First-principles data

Nd4Si3S12 (R3c)
functional: r²SCAN
remark: 4f levels left out
hull distance: 15 meV/atom
theoretical density: 4.09 g/cm^3
measured: density 4.25 g/cm³ (rhombohedral)

U2CaO6 (Immm)
functional: r2SCAN+U
hull distance: 1 meV/atom
theoretical density: 8.77 g/cm^3

GaAgSeS (Cc)
functional: r²SCAN
hull distance: 3 meV/atom
cohesive energy Ec: 3.38 eV atom⁻¹
theoretical density: 5.19 g/cm^3

C5H3Br2HgI2N (C2/c)
functional: r2SCAN+rVV10
hull distance: 278 meV/atom
cohesive energy Ec: 4.08 eV atom⁻¹
theoretical density: 4.12 g/cm^3
spin-orbit-corrected formation energy per atom: -0.013 eV atom⁻¹

SnMg2Tl3F9 (P-3m1)
functional: r²SCAN
hull distance: 49 meV/atom
cohesive energy Ec: 4.13 eV atom⁻¹
theoretical density: 6.82 g/cm^3
spin-orbit-corrected formation energy per atom: -2.701 eV atom⁻¹

RbPaTiO5 (C2/c)
functional: r²SCAN
hull distance: 35 meV/atom
cohesive energy Ec: 6.57 eV atom⁻¹
theoretical density: 5.31 g/cm^3
spin-orbit-corrected formation energy per atom: -3.333 eV atom⁻¹

BiNi2ScO6 (R3)
functional: r2SCAN+U
hull distance: 7 meV/atom
theoretical density: 6.83 g/cm^3
spin-orbit-corrected formation energy per atom: -1.792 eV atom⁻¹

Be2NaCsF6 (C2/c)
functional: r²SCAN
hull distance: 35 meV/atom
cohesive energy Ec: 4.79 eV atom⁻¹
theoretical density: 3.40 g/cm^3

VFr2S2 (Ibam)
functional: r2SCAN+rVV10
hull distance: 88 meV/atom
theoretical density: 5.60 g/cm^3
spin-orbit-corrected formation energy per atom: -1.164 eV atom⁻¹

PuBa2Li2O6 (R-3m)
functional: r2SCAN+U
hull distance: 30 meV/atom
theoretical density: 6.47 g/cm^3

C17H20N2O (P1)
functional: r2SCAN+rVV10
hull distance: 132 meV/atom
cohesive energy Ec: 4.87 eV atom⁻¹
theoretical density: 1.30 g/cm^3

Zn3MgTe4 (I-42m)
functional: r2SCAN+rVV10
hull distance: 14 meV/atom
cohesive energy Ec: 2.75 eV atom⁻¹
theoretical density: 5.16 g/cm^3
spin-orbit-corrected formation energy per atom: -0.635 eV atom⁻¹

TaH6C2O2Br3 (P-1)
functional: r2SCAN+rVV10
hull distance: 109 meV/atom
cohesive energy Ec: 4.24 eV atom⁻¹
theoretical density: 3.96 g/cm^3
spin-orbit-corrected formation energy per atom: -0.812 eV atom⁻¹

InTlLi2Te4 (I-4)
functional: r2SCAN+rVV10
hull distance: 49 meV/atom
cohesive energy Ec: 2.91 eV atom⁻¹
theoretical density: 5.28 g/cm^3
spin-orbit-corrected formation energy per atom: -0.628 eV atom⁻¹

W2TiMnLi4O12 (P1)
functional: r2SCAN+U
hull distance: 36 meV/atom
theoretical density: 5.90 g/cm^3

PbMo(BO3)2 (R-3)
functional: r2SCAN+U
hull distance: 42 meV/atom
theoretical density: 5.84 g/cm^3
spin-orbit-corrected formation energy per atom: -2.190 eV atom⁻¹

sodalite-type tetracalcium trialuminate
functional: r²SCAN
hull distance: 38 meV/atom
cohesive energy Ec: 6.19 eV atom⁻¹
theoretical density: 2.59 g/cm^3
measured: density 2.5 g/cm³ (sodalite type, single crystal, directly measured density)

Li5MnO4 (P-1)
functional: r2SCAN+U
hull distance: 14 meV/atom
theoretical density: 2.99 g/cm^3

Os2CoF12 (P-1)
functional: r2SCAN+U+rVV10
hull distance: 0.0 meV/atom
theoretical density: 5.82 g/cm^3
spin-orbit-corrected formation energy per atom: -2.058 eV atom⁻¹

PuAc3K3Se8 (R-3m)
functional: r2SCAN+rVV10
hull distance: 61 meV/atom
cohesive energy Ec: 4.60 eV atom⁻¹
theoretical density: 5.27 g/cm^3
spin-orbit-corrected formation energy per atom: -1.964 eV atom⁻¹

PdZnAgF6 (C2/c)
functional: r²SCAN
hull distance: 53 meV/atom
cohesive energy Ec: 3.29 eV atom⁻¹
theoretical density: 5.16 g/cm^3

CrSn3P6O24 (R3)
functional: r²SCAN
hull distance: 68 meV/atom
cohesive energy Ec: 5.10 eV atom⁻¹
theoretical density: 3.58 g/cm^3
spin-orbit-corrected formation energy per atom: -2.102 eV atom⁻¹

CrSn(PO4)2 (P21/m)
functional: r2SCAN+U
hull distance: 95 meV/atom
theoretical density: 4.04 g/cm^3
spin-orbit-corrected formation energy per atom: -2.254 eV atom⁻¹

C16H16N2O4S (P21)
functional: r2SCAN+rVV10
hull distance: 293 meV/atom
cohesive energy Ec: 4.88 eV atom⁻¹
theoretical density: 1.52 g/cm^3